DFT results

r2SCAN predicts that F₃In(01-15) surface in R-3c (terminated by a half layer of In over F, from the bulk band edges) has an E_vac − E_CBM of 6.21 eV. r²SCAN+rVV10 predicts that C22H28Cl6O2Sn2 in P-1 has a V_zz(Sn) of -24.1 ×10²¹ V/m², an asymmetry parameter η of the Sn EFG tensor of 0.27, a V_zz(O) of -18.1 ×10²¹ V/m², an asymmetry parameter η of the O EFG tensor of 0.70, an O NQCC (absolute value) of 11.2 MHz and a position of the highest-frequency peak in the oxygen NQR spectrum of 3.12 MHz. r2SCAN predicts that RhSnY in P-62m has a (ρλ)_max (worst transport axis) of 27.7 ×10⁻¹⁶ Ω m². DD-RSH-CAM gives the Vac_Te defect in Cd₃HgTe₄ in I-42m (remark: further charges may be stable) a (2+/0) CTL above the VBM of 0.79 eV and a (2+/0) CTL below the CBM of 0.68 eV. r2SCAN gives CuGeO₆Te in C2/c a m_e* (2° from [10−1]) of 8.2 mₑ, a m_e*[010] of 11 mₑ and an electron effective mass at 30° from the normal to the bc plane of 17 mₑ. r2SCAN gives AlAu₂Cu₄ in Cmmm a modulus of rigidity (G) of 41.1 GPa, a Young's modulus E of 112 GPa, a transverse contraction ratio of 0.36, a crystallographic density D_x of 11.3 g cm⁻³, a B of 133 GPa and a universal anisotropy index A^U of 1.3. PBEsol predicts that the (001) face of roterbärite (BiCuPdSe₃) (t_film = 13.3 Å) has an E_vac − E_CBM of 4.71 eV. r2SCAN predicts that Al₉CaNi₂ in I4₁/amd has a formation energy per atom of -0.34 eV/atom.